Calculated properties

Pd4AgAu5 in P4/mmm, #123
functional: r²SCAN
g(EF): 0.32 per eV per atom

TaCuGaAl in Pmmm, #47
functional: r²SCAN
g(EF): 0.23 per eV per atom

Rh2Sn3 in P63/mmc, #194
functional: r²SCAN
g(EF): 0.33 per eV per atom

Mg2In6Ga in C2/m, #12
functional: r²SCAN
g(EF): 0.38 per eV per atom

CuNb4Te2Se6 in C2/m, #12
functional: r2SCAN+rVV10
g(EF): 0.45 per eV per atom

Sr3Pt3Ga8 in C2/m, #12
functional: r²SCAN
g(EF): 0.30 per eV per atom

Cu2HfSn in P63/mmc, #194
functional: r²SCAN
g(EF): 0.20 per eV per atom

Hf2V3Ru in R-3m
functional: r²SCAN
g(EF): 0.78 per eV per atom